{"compound": "BaCaMgBi₂", "space_group": "No. 36", "method": "r2SCAN+rVV10 and r2SCAN", "largest longitudinal piezoelectric stress constant [C/m2]": 0.29, "maximum longitudinal piezoelectric strain coefficient [pC/N]": 7.9, "largest shear piezoelectric strain coefficient [pC/N]": 13.3, "absolute value of the hydrostatic piezoelectric modulus dh [pC/N]": 1.4, "maximum g33 over all directions [mV m/N]": 46.9, "largest electromechanical coupling k_t² [%]": 1.0}
{"compound": "Cd3Te2S", "space_group": "P3m1", "method": "r2SCAN+rVV10 and r2SCAN", "largest longitudinal piezoelectric stress constant [C/m2]": 0.24, "maximum longitudinal piezoelectric strain coefficient [pC/N]": 4.6, "largest shear piezoelectric strain coefficient [pC/N]": 6.7, "absolute value of the hydrostatic piezoelectric modulus dh [pC/N]": 1.3, "maximum g33 over all directions [mV m/N]": 49.5, "largest electromechanical coupling k_t² [%]": 0.8}